triclinic Na2Mg(SO4)2·16H2O (P-1, #2) was studied in r2SCAN+rVV10, where its electron density of states mass equals 0.55 m_e, its effective density of conduction states at 300 K equals 1e+19 per cm³, its distance to the next conduction band equals 0.56 eV, its hole density of states mass equals 29 m_e, its effective density of valence states at 300 K equals 3.9e+21 per cm³ and its distance to the next valence band equals 0.00 eV. orthorhombic CsNa2Cl3 (Immm, #71) was studied in r2SCAN+rVV10, where its field gradient Vzz (Cs) equals 2.67 ×10²¹ V/m², its field gradient's asymmetry (Cs) equals 0.16, its quadrupole coupling size (Cs) equals 0.222 MHz, its highest NQR line (Cs) equals 0.047 MHz, its field gradient Vzz (Na) equals 0.37 ×10²¹ V/m² and its field gradient's asymmetry (Na) equals 0.32. Within PET-OMat-S (machine-learned potential), hexagonal ZrAuAl (P63mc, #186) is found to have a shear modulus (Hill average) of 61.78 GPa, a Young's modulus (Hill average) of 157.5 GPa, an elastic constant C11 of 216.9 GPa, an elastic constant C12 of 93.81 GPa, an elastic constant C13 of 75.88 GPa and an elastic constant C33 of 148.6 GPa. Within r2SCAN+U, tetragonal Ba2BiCoO6 (I4/mmm, #139) is found to have an electron mass (in the ab plane) of 0.44 m_e and an electron mass (along c) of 0.78 m_e. Within r2SCAN+rVV10, a-Si0.61Y0.39O1.078N0.484 (remark: a learned potential made the glass) is found to have a harmonic heat capacity (500 K) of 0.695 J/(g K) and a harmonic heat capacity (600 K) of 0.733 J/(g K). Ba2AuZn2 (C2/m) was studied in r2SCAN, where its shear modulus equals 8.6 GPa, its Young's modulus equals 23.5 GPa, its Poisson ratio equals 0.36, its density equals 6.47 g/cm³, its hydrostatic bulk modulus equals 27.6 GPa and its universal anisotropy index equals 0.87. Within HSE06, monoclinic FeNi2Te4 (C2/m, #12) (at 10 GPa) is found to have a lowest optical phonon at the zone centre (negative if imaginary) of 59.99 cm⁻¹. Within vdW-DF-C09, a Sb_{Sn} center in tetragonal ordered Sn0.25Ge0.75 (I-42d, #122) (1 in 8) is found to have a density of states within about 0.4 eV of the Fermi level of 0.130 states/eV per atom. tetragonal Mg3Pt12Ga (P4/mmm, #123) was studied in r2SCAN, where its unscreened plasma energy of free electrons equals 5.00 eV, its least unscreened plasma energy over polarisations equals 4.24 eV, its lowest plasmon equals 20.37 eV, its sunlight absorbed by an opaque piece equals 33 %, its daylight through a 10 nm film equals 14 % and its width of hyperbolic range equals 0.00 eV. Within r2SCAN+rVV10, orthorhombic silver tetrafluoroaurate (Immm, #71) is found to have a nearest neighbours (Au–F) of 1.93 Å and a nearest neighbours (Ag–F) of 2.57 Å. orthorhombic Lu2SeS2 (Immm, #71) was studied in r2SCAN+rVV10, where its formation energy equals -2.25 eV per atom. trigonal CaAu2ZnAl2 (P-3m1, #164) was studied in r2SCAN, where its permittivity at 633 nm (ε1) equals -2.0 and its permittivity at 633 nm (ε2) equals 24. tetragonal YNiSi (P4/nmm, #129) was studied in PET-OMat-S (machine-learned potential), where its volume equals 17.7 Å³ per atom. Within r2SCAN+rVV10 with HSE06 band edges, InSb(111)A (F-43m) contacted by Ta2AlC(0001) (P63/mmc) (remark: this method failed a lab check: a barrier's change between two metals on one substrate) is found to have an electron barrier of -0.0505 eV and a hole barrier of 0.139 eV. Within r2SCAN, Ti3PdPt2Zn2Al (Amm2) is found to have a field gradient Vzz (Pd) of 5.11 ×10²¹ V/m², a field gradient's asymmetry (Pd) of 0.20, a quadrupole coupling size (Pd) of 81.5 MHz, a highest NQR line (Pd) of 24.3 MHz, a field gradient Vzz (Zn) of 4.88 ×10²¹ V/m² and a field gradient's asymmetry (Zn) of 0.21. Within r2SCAN with HSE06 band edges, an In_{i} center in monoclinic indium antimonate (P21/c, #14) (remark: further charges may be stable) is found to have a transition level above valence band (+3/+2) of 2.53 eV, a transition level below conduction band (+3/+2) of 0.21 eV, a transition level above valence band (+2/+1) of 2.64 eV, a transition level below conduction band (+2/+1) of 0.10 eV, a transition level above valence band (+1/0) of 2.71 eV and a transition level below conduction band (+1/0) of 0.02 eV. Within r2SCAN+rVV10, tetragonal Ta2ReP (I-42m, #121) is found to have a volume of 15.2 Å³ per atom. Within r2SCAN+U+rVV10, rhombohedral Fr3Co2Cl8 (R-3m, #166) is found to have a states at the Fermi level of 0.67 per eV per atom. Within r2SCAN+U, tetragonal Ba2CrMoO6 (I4/mmm, #139) is found to have a rms displacement along one axis at 0 K (Ba) of 0.033 Å, a rms displacement along one axis at 0 K (Cr) of 0.036 Å, a rms displacement along one axis at 0 K (Mo) of 0.029 Å and a rms displacement along one axis at 0 K (O) of 0.055 Å. half-Heusler NbCoSb (F-43m, #216) was studied in the RPA on a second structure type (on r2SCAN's orbitals), where its relative energy of the ZrBeSi-type form by the RPA equals 178 meV per atom and its absolute RPA energy difference from the ZrBeSi-type form equals 178 meV per atom. Within r2SCAN, tetragonal Cr3Si4 (110) (I4/mmm, #139) (terminated by Cr3Si4 over Cr3Si4) is found to have a tensile surface stress averaged over directions of 3.4 N/m. Within PBEsol, rhombohedral magnesium zirconate (R3c, #161) is found to have a volume of 11.4 Å³ per atom. cubic TiFeCoIn (F-43m, #216) was studied in PBEsol, where its formation energy equals -0.23 eV per atom. Interstitial Be in LiBeP (P4/nmm) was studied in r2SCAN with HSE06 band edges (remark: further charges may be stable), where its transition level above valence band (+2/-1) equals 1.38 eV and its transition level below conduction band (+2/-1) equals 0.39 eV.